First-principles data

Pb2ScTaS6 (Pmma, orthorhombic) / PBE / unit-cell volume: 462.0 Å³ / number of formula units Z: 2
TiVO3 (R3c, rhombohedral) / LDA (remark: not the ground state) / volume of the unit cell (hexagonal axes): 287.2 Å³ / number of atoms in the cell: 30 / volume per atom: 9.572 Å³
Cs2KRbTe2Se4 (Cm, monoclinic) / PBEsol / volume of the conventional unit cell: 692.8 Å³ / number of formula units Z: 2
TaNi2Pd (P4/nmm, tetragonal) / r²SCAN / cell volume V (8 atoms): 105.0 Å³
beta-MgPd3 / PBE / unit-cell volume (Z = 1): 62.46 Å³
ScBiSb2Te6 (Pm, monoclinic) / PBE+D3(BJ) / volume of the conventional unit cell: 314.4 Å³ / number of atoms in the cell: 10
Ag3Ga2P3 (P3, trigonal) / r2SCAN+rVV10 / cell volume (80 atoms): 1532 Å³ / volume per atom: 19.15 Å³
In5AlAs4Sb2 (P3m1, trigonal) / r2SCAN+SOC / unit-cell volume: 355.9 Å³ / number of atoms in the cell: 12 / volume per atom: 29.66 Å³
SrAg3Ga2 (P6/mmm) / r²SCAN / unit cell volume (Z = 1): 125.1 Å³ / volume per atom: 20.85 Å³
Ga3AlP4 (P-4m2) / PET-OMAD-S (machine-learned potential) / unit-cell volume: 161.6 Å³ / number of atoms in the cell: 8 / volume per atom: 20.20 Å³
TlGaBi2 (P-4m2, tetragonal) / MACE-MPA-0 (machine-learned potential) (remark: doubtful) / unit-cell volume: 119.0 Å³ / number of atoms in the cell: 4
Al2BN3 (P63mc) / PBEsol / unit cell volume: 108.0 Å³ / number of formula units Z: 2
BaSrTi2O6 (P4mm, tetragonal) / r²SCAN / cell volume: 124.3 Å³ / number of atoms in the cell: 10
BaGe (Cmcm) / r²SCAN / volume of the unit cell (Z = 4): 264.8 Å³
SbPO5 (P4/nmm, tetragonal) / r²SCAN / cell volume V (14 atoms): 159.3 Å³
Hg11Te12 (Pmm2, orthorhombic) / r2SCAN+rVV10 / unit cell volume (Z = 1): 793.7 Å³
Mo2ZrN3 (P-3m1, trigonal) / PBE / unit cell volume: 128.3 Å³ / number of formula units Z: 2
Sc3AlO (Pmmm) / BEEF-vdW / unit cell volume (5 atoms): 86.65 Å³
Co8Ni5B4 (Cmmm) / PBE / unit-cell volume (Z = 2): 324.0 Å³ / volume per atom: 9.530 Å³
Au2CaSiS4 (Pmn2_1, orthorhombic) / PBEsol / unit cell volume (16 atoms): 350.8 Å³
BaSbSe2F (P2_1/c, monoclinic) / SevenNet-l3i5+D3(BJ) (machine-learned potential) / unit cell volume (Z = 4): 535.9 Å³
LaRh2Te2 (P4/nmm, tetragonal) / r²SCAN / volume of the unit cell: 222.6 Å³ / number of atoms in the cell: 10
Eu2O2(SO4) (I-42m, tetragonal) / r²SCAN / cell volume V (18 atoms): 241.9 Å³
CSi3O8 (C2/m, monoclinic) / r2SCAN+D3(BJ) / cell volume V: 181.2 Å³ / number of formula units Z: 2